orthorhombic CuRhSiS4 [Imma] by r2SCAN => cell volume (28 atoms) 461.7 Å³
orthorhombic MgSi2O5 [Cmcm] by r2SCAN => unit cell volume (Z = 4) 303.4 Å³